First-principles data

## palladium tetrafluoride in Cmce, orthorhombic, freestanding sheet, 3-layer slab
r2SCAN+D3(BJ) results
cleavage energy E_cl: 0.30 J m-2